First-principles data

[DFT-r2SCAN] Cu1 S7 Sn1 Y3 [P63]: unit-cell volume = 513.8 Å³, number of atoms in the cell = 24